Crystal, Symmetry, Case, Method, Result
Zn₂Sc₂Y, #127, -, DFT-r2SCAN, energy above the convex hull 91 meV per atom; E_coh 3.27 eV per atom; DOS at the Fermi level 0.65 per eV per atom; unenhanced Sommerfeld coefficient γ 7.70 mJ/(mol K²); density 4.73 g/cm^3
CoZrSc₂, #123, -, DFT-r2SCAN, energy above the convex hull 52 meV per atom; E_coh 4.74 eV per atom; DOS at the Fermi level 0.66 per eV per atom; unenhanced Sommerfeld coefficient γ 6.16 mJ/(mol K²); density 5.05 g/cm^3
Ga₃Cr₄Zr₂N₃, #15, -, DFT-r2SCAN, energy above the convex hull 90 meV per atom; E_coh 4.79 eV per atom; DOS at the Fermi level 0.58 per eV per atom; unenhanced Sommerfeld coefficient γ 16.4 mJ/(mol K²); density 7.13 g/cm^3
IrCr₃, #71, -, PBEsol+DMFT, γ 13.724 mJ/(mol K²)
SnCoLa₄Sb, #63, -, DFT-r2SCAN, energy above the convex hull 28 meV per atom; E_coh 4.52 eV per atom; DOS at the Fermi level 0.46 per eV per atom; unenhanced Sommerfeld coefficient γ 7.70 mJ/(mol K²); density 6.43 g/cm^3; energy of formation including the spin-orbit interaction -0.768 eV per atom
VBeLa₃S₇, #173, -, DFT-r2SCAN, phonon entropy Sph(50 K) 36 J/(mol K); phonon entropy Sph(100 K) 113 J/(mol K); phonon entropy Sph(200 K) 253 J/(mol K); phonon entropy Sph(298 K) 356 J/(mol K); phonon entropy Sph(600 K) 553 J/(mol K); phonon entropy Sph(1000 K) 703 J/(mol K)
Ga₅NiLa₃, #189, -, DFT-r2SCAN, energy above the convex hull 125 meV per atom; E_coh 4.03 eV per atom; DOS at the Fermi level 0.52 per eV per atom; unenhanced Sommerfeld coefficient γ 10.98 mJ/(mol K²); density 6.85 g/cm^3
MgV2Pt9, P4/mmm, -, DFT-r2SCAN, energy above the convex hull 0.0 meV per atom; E_coh 5.77 eV per atom; DOS at the Fermi level 0.71 per eV per atom; unenhanced Sommerfeld coefficient γ 19.9 mJ/(mol K²); density 17.5 g/cm^3; energy of formation including the spin-orbit interaction -0.567 eV per atom
Ga₃VNb₄, #140, -, DFT-r2SCAN, energy above the convex hull 19 meV per atom; E_coh 5.27 eV per atom; DOS at the Fermi level 0.55 per eV per atom; unenhanced Sommerfeld coefficient γ 10.32 mJ/(mol K²); density 8.08 g/cm^3
Y2Pd, Pnma, -, DFT-r2SCAN, energy above the convex hull 5 meV per atom; E_coh 4.74 eV per atom; DOS at the Fermi level 1.07 per eV per atom; unenhanced Sommerfeld coefficient γ 7.56 mJ/(mol K²); density 6.16 g/cm^3
AuZr₄C₂S, #187, -, DFT-r2SCAN, energy above the convex hull 40 meV per atom; E_coh 6.70 eV per atom; DOS at the Fermi level 0.46 per eV per atom; unenhanced Sommerfeld coefficient γ 8.72 mJ/(mol K²); density 7.87 g/cm^3; energy of formation including the spin-orbit interaction -1.159 eV per atom
GaY₃O₆, #36, -, harmonic phonons in HSE06 (as a correction to r2SCAN's), "HSE06 vibrational entropy S_vib at 298 K 195 J/(mol K); heat capacity at 298 K in the harmonic approximation (HSE06) 196 J/(mol K); upper edge divided by lower edge of the lowest-frequency gap in the HSE06 phonon spectrum (set to 1 without a gap) 1.07; highest zone-centre mode wavenumber from HSE06 neglecting LO/TO splitting 685 1/cm; HSE06 imaginary soft-mode frequency (most negative value, 0 if none) 0 1/cm; lowest ω_opt(Γ) from HSE06 (< 0 if imaginary) 94 1/cm"
WCu₂Se₄, #121, -, r2SCAN+rVV10, "CV,m at 50 K 59.5 J/(mol K); CV,m at 100 K 113.4 J/(mol K); CV,m at 200 K 153.3 J/(mol K); CV,m at 298 K 164.5 J/(mol K); CV,m at 600 K 172.2 J/(mol K); CV,m at 1000 K 173.6 J/(mol K)"
Al₅Zn₂Ta, #12, -, DFT-r2SCAN, energy above the convex hull 97 meV per atom; E_coh 3.70 eV per atom; DOS at the Fermi level 0.36 per eV per atom; unenhanced Sommerfeld coefficient γ 6.88 mJ/(mol K²); density 5.87 g/cm^3; energy of formation including the spin-orbit interaction -0.085 eV per atom
ZnNb, #11, -, PBEsol+DMFT, γ 3.120 mJ/(mol K²)
InZr₂S, #160, -, DFT-r2SCAN, energy above the convex hull 114 meV per atom; E_coh 5.22 eV per atom; DOS at the Fermi level 0.55 per eV per atom; unenhanced Sommerfeld coefficient γ 5.20 mJ/(mol K²); density 6.57 g/cm^3
Al₅CoY, #123, +2% uniaxial strain along [100], PBEsol+DMFT, γ 4.774 mJ/(mol K²)
ordered PdIn₀.₅Al₀.₅, #4, -, DFT-r2SCAN, energy above the convex hull 55 meV per atom; E_coh 4.24 eV per atom; DOS at the Fermi level 0.29 per eV per atom; unenhanced Sommerfeld coefficient γ 1.38 mJ/(mol K²); density 9.09 g/cm^3
Ti4Fe3Pt, P4/mmm, -, DFT-r2SCAN, energy above the convex hull 21 meV per atom; E_coh 5.23 eV per atom; DOS at the Fermi level 0.55 per eV per atom; unenhanced Sommerfeld coefficient γ 10.48 mJ/(mol K²); density 8.18 g/cm^3; energy of formation including the spin-orbit interaction -0.429 eV per atom
CaScPd2, Fm-3m, -, "r2SCAN, quasi-harmonic to first order, at constant pressure, with the electrons' part, if any", constant-pressure heat capacity Cp at room temperature computed with the r2SCAN functional 100.8 J/(mol K)
Zr2Fe, Pnma, -, DFT-r2SCAN, energy above the convex hull 150 meV per atom; E_coh 5.30 eV per atom; DOS at the Fermi level 0.87 per eV per atom; unenhanced Sommerfeld coefficient γ 6.12 mJ/(mol K²); density 6.92 g/cm^3
PdNi₆Mo, #123, -, DFT-r2SCAN, energy above the convex hull 52 meV per atom; E_coh 4.69 eV per atom; DOS at the Fermi level 0.57 per eV per atom; unenhanced Sommerfeld coefficient γ 10.72 mJ/(mol K²); density 9.91 g/cm^3
Zn₃Pd₈P₂, #65, -, DFT-r2SCAN, energy above the convex hull 70 meV per atom; E_coh 3.86 eV per atom; DOS at the Fermi level 0.23 per eV per atom; unenhanced Sommerfeld coefficient γ 7.0 mJ/(mol K²); density 9.39 g/cm^3
ordered Ga₀.₂₅Al₀.₇₅N, #8, -, DFT-r2SCAN, phonon entropy Sph(50 K) 0.4 J/(mol K); phonon entropy Sph(100 K) 3.2 J/(mol K); phonon entropy Sph(200 K) 12.4 J/(mol K); phonon entropy Sph(298 K) 22.8 J/(mol K); phonon entropy Sph(600 K) 49.4 J/(mol K); phonon entropy Sph(1000 K) 72.8 J/(mol K)